Compound; Symmetry; Theory; Result
LaSc2N3; P-3m1; the study of doping limits (r2SCAN, against HSE06's band edges); n-type pinning energy below the CBM -1.21 eV
BeCdGe2P4; I-4, no. 82; the study of doping limits (r2SCAN, against HSE06's band edges); "n-type pinning energy below the CBM 0.16 eV; p-type doping limit above the VBM 0.25 eV"